DFT results

An As atom occupying a Sn lattice site in ordered CdSn<sub>0.5</sub>Si<sub>0.5</sub>P<sub>2</sub> [I-4] was studied in r2SCAN, against HSE06's band edges, where its donor ionisation energy (E<sub>C</sub> − E<sub>D</sub>) equals 0.80 eV, its acceptor transition level relative to the valence band maximum equals 1.53 eV, its ionisation energy of the defect's deepest level with respect to the closer band edge equals 0.80 eV, its defect PL peak position equals 0.96 eV and its classical capture barrier equals 1.15 eV.